Simulation summary

compound, symmetry, method, magnetic moment [μB/formula unit]
B6 Co20 V3, Fm-3m, PBE, 12.8
Cl4 In1 K1 Tl2, Imm2, r2SCAN+rVV10, 0.00